Calculated properties

According to DFT-PBE, CsH4BO4 (space group I-4, no. 82) has a conventional cell volume (Z = 2) of 240.2 Å³ and a volume per atom of 12.01 Å³.